Calculated properties

stannite Cu₂CdSnS₄ by DFT (LDA) → volume of the unit cell 320.9 Å³, number of formula units Z 2
C₁₄H₁₃NO₄ (Pc, No. 7) by r2SCAN+rVV10 → volume of the unit cell (64 atoms) 581.1 Å³, volume per atom 9.080 Å³
CaBi2 (Cmcm) by MACE-MPA-0 (machine-learned potential) → volume of the unit cell (Z = 4) 383.4 Å³, volume per atom 31.95 Å³
K3Ag3Bi2 (P-6m2) by DFT (r2SCAN) → volume of the unit cell 253.4 Å³, number of atoms in the cell 8, volume per atom 31.68 Å³
4H-Ge (P63/mmc) by DFT (PBE) → volume of the unit cell (8 atoms) 192.5 Å³
PmSI (R-3m) by r2SCAN+rVV10 → volume of the unit cell (hexagonal axes, 18 atoms) 596.9 Å³
Au₂AsPSe₈ (P1, No. 1) by rVV10 → volume of the unit cell 347.8 Å³, number of atoms in the cell 12, volume per atom 28.98 Å³
Ta₂Nb₂CN (P3m1, No. 156) by DFT (PBEsol) → volume of the unit cell 81.02 Å³, number of formula units Z 1
TaCr₂N (Cmmm, No. 65) by r2SCAN+rVV10 → volume of the unit cell (8 atoms) 91.93 Å³
Y₃HfO (Pm3̄m, No. 221) by DFT (r2SCAN) → volume of the unit cell 112.4 Å³, number of atoms in the cell 5, volume per atom 22.48 Å³
KSrAu₂Sb₂ (P3̄m1, No. 164) by r2SCAN+rVV10 → volume of the unit cell (Z = 1) 178.6 Å³, volume per atom 29.76 Å³
TlSe-type KInS₂ by r2SCAN+rVV10 → volume of the unit cell (16 atoms) 397.6 Å³, volume per atom 24.85 Å³
Ta₃V₃Pt₂ (Pmm2, No. 25) by DFT (r2SCAN) → volume of the unit cell 126.0 Å³, number of atoms in the cell 8
ordered Cd₀.₈Zn₀.₂S₀.₂Te₀.₈ (R3m, No. 160) by HISS → volume of the unit cell (hexagonal axes, 30 atoms) 943.0 Å³
Ru₂Co₄PtGeSi₄ (I4mm, No. 107) by MACE-MPA-0 (machine-learned potential) → volume of the unit cell (Z = 2) 287.8 Å³
CaBr2 (Pa-3) by r2SCAN+rVV10 → volume of the unit cell (12 atoms) 361.3 Å³
β-Si₃N₄ by PET-OMat-S (machine-learned potential) → volume of the unit cell (14 atoms) 148.6 Å³
SrTl₂P₂ (P6₃/mmc, No. 194) by LAK → volume of the unit cell (10 atoms) 294.1 Å³
chalcopyrite CuGaSe₂ (I4̄2d, No. 122) by PBEsol+D3 → volume of the unit cell (16 atoms) 344.2 Å³, volume per atom 21.51 Å³
HfS₃ (P2₁/m, No. 11) by PBE+D3(BJ) → volume of the unit cell (Z = 2) 158.7 Å³
GaBi (R3̄m, No. 166) by DFT (r2SCAN) → volume of the unit cell (hexagonal axes, 6 atoms) 158.5 Å³
MgAlSiN₃ (P2₁, No. 4) by PET-MAD-S 1.6 (machine-learned potential) → volume of the unit cell (12 atoms) 126.7 Å³
Au₂P₃ (C2/m, No. 12) by SevenNet-0 (machine-learned potential) → volume of the unit cell (20 atoms) 391.2 Å³
rock-salt LaS (Fm3̄m, No. 225) by HSEsol → volume of the unit cell (Z = 4) 196.2 Å³
SnGe₅SeTe₅ (Pm, No. 6) by DFT (PBEsol) → volume of the unit cell (Z = 1) 315.8 Å³
Ni₂Ge (P6₃/mmc, No. 194) by PET-OMAD-S (machine-learned potential) → volume of the unit cell (6 atoms) 68.47 Å³
BaScSiH (P6̄m2, No. 187) by DFT (PBEsol) → volume of the unit cell (4 atoms) 87.30 Å³
BaLa₂O₄ (Fd3̄m, No. 227) by DFT (r2SCAN) → volume of the unit cell (56 atoms) 1155 Å³
YCu₁₆Zn₇AlSi₇Te₃₂ (Cm, No. 8) by HSEsol → volume of the unit cell 3384 Å³, number of atoms in the cell 128, volume per atom 26.44 Å³
Y4ZrN5 (I4/m) by DFT (r2SCAN) → volume of the unit cell 279.8 Å³, number of formula units Z 2, volume per atom 13.99 Å³
CoSi2 (C2/m) by DFT (PBEsol) → volume of the unit cell 147.9 Å³, number of atoms in the cell 12, volume per atom 12.33 Å³
La₈Zn₇C₈Sb (Cm, No. 8) by DFT (PBEsol) → volume of the unit cell 948.0 Å³, number of formula units Z 2